Crystal; Space group; Functional; States at the Fermi level per eV per atom of its element (La 5d); States at the Fermi level per eV per atom of its element (La 4f); States at the Fermi level per eV per atom of its element (Co 3d); States at the Fermi level per eV per atom of its element (As 4s); States at the Fermi level per eV per atom of its element (As 4p)
LaCo6As4; P-6m2; r²SCAN; 0.18; 0.068; 0.73; 0.035; 0.22